DFT (r2SCAN) gives hexacelsian (barium aluminosilicate) [P-3, no. 147] a net moment m per formula unit of 0.00 μ_B. BEEF-vdW gives Nb3Ir5 [I4/mmm, no. 139] a magnetic moment of 0.00 μB/formula unit. DFT (PBEsol) gives Mn2GeIn [P4/mmm, no. 123] (remark: another spin order may be lower) a net moment per formula unit of 3.73 μB. DFT (r2SCAN) gives K3Mg2F7 [I4/mmm, no. 139] a net moment m per formula unit of 0.00 μ_B. DFT (r2SCAN) predicts that MgH(BH4) [I-4, no. 82] has a total magnetic moment per formula unit of 0.00 μB. r2SCAN+rVV10 predicts that Mg4ReRu3B16 [Pm, no. 6] has a magnetic moment of 0.00 μB per formula unit. DFT (r2SCAN) predicts that LaCr2P2 [I4/mmm, no. 139] has a magnetic moment per formula unit of 0.00 μB. DFT (r2SCAN) gives BaPdSi3 [I4mm, no. 107] a net magnetic moment of 0.00 μB/formula unit. DFT (r2SCAN) predicts that TmAgSe2 [P212121] (remark: 4f moments left out) has a magnetic moment per formula unit of 0.00 μB. DFT (r2SCAN) predicts that D03 Fe3Co [Fm-3m] has a magnetic moment of 9.73 μB/formula unit. DFT (r2SCAN) gives YFe8Ga4 [I4/mmm, no. 139] a magnetic moment of 19.48 μB/formula unit. r2SCAN+rVV10 gives CuAuGeSe3 [Fdd2, no. 43] a total magnetic moment per formula unit of 0.00 μB. BEEF-vdW gives NpSi3 [P4/mmm, no. 123] a net magnetic moment of 0.00 μB/formula unit. r2SCAN+rVV10 predicts that Sc4Bi3Te [Cmmm] has a M_tot of 0.00 μB per formula unit. DFT (r2SCAN) predicts that Ba3FeTa2O9 [P-3m1, no. 164] (remark: other calculations of this phase find no net moment) has a net moment of 4.00 μB/formula unit. r2SCAN+rVV10 predicts that Eu2AlS3Br [P21, no. 4] has a magnetic moment of 14.0 μB per formula unit. r2SCAN+rVV10 predicts that Ti3SiO [Cmcm, no. 63] has a magnetic moment of 0.00 μB per formula unit. WC predicts that Mn2CoNi [P2/m, no. 10] (remark: not the ground state) has a total magnetic moment per formula unit of 6.10 μB. DFT (r2SCAN) gives Na2TaH5 [R-3m, no. 166] a magnetic moment of 0.00 μB per formula unit. DFT (r2SCAN) gives BaPb2WO6 [P21/m, no. 11] a net moment m per formula unit of 0.00 μ_B. r2SCAN+U+rVV10 gives MnRuCl6 [R3] a M_tot of 0.00 μB per formula unit. DFT (PBE) predicts that ThRu3Si2 [P6/mmm, no. 191] has a total magnetic moment of 0.00 μB per formula unit. r2SCAN+rVV10 predicts that SrTa4O11 [P6322] has a total magnetic moment of 0.00 μB per formula unit. DFT (r2SCAN) predicts that ScHfIr6B2 [P4/mmm, no. 123] has a magnetic moment of 0.00 μB per formula unit.